First-principles data

At the HSE06 level, Ca₃NP in No. 194 shows a unit cell volume of 213.5 Å³ and a number of formula units Z of 2.

At the vdW-DF3-opt1 level, Ta₁₀ZrV in No. 12 shows a unit cell volume of 422.4 Å³ and a number of atoms in the cell of 24.

According to r2SCAN, LiPtAl₂ in No. 225 has a unit cell volume of 221.1 Å³ and a number of formula units Z of 4.

According to PBEsol, Nb₁₂AlSiSb₂ in No. 202 has a unit cell volume (Z = 4) of 1109 Å³.

At the PET-MAD-S 1.6 (machine-learned potential) level, 10H-silicon carbide in No. 156 shows a unit cell volume of 207.1 Å³, a number of atoms in the cell of 20 and a volume per atom of 10.35 Å³.

At the PBEsol level, WNi8 in I4/mmm shows a unit cell volume of 195.4 Å³ and a number of formula units Z of 2.

At the r²SCAN+U level, Mg₂FeO₄ in No. 141 shows a unit cell volume (Z = 4) of 291.2 Å³ and a volume per atom of 10.40 Å³.

At the r2SCAN level, ordered MgS₀.₅Se₀.₅ in No. 141 shows a unit cell volume (16 atoms) of 303.3 Å³ and a volume per atom of 18.95 Å³.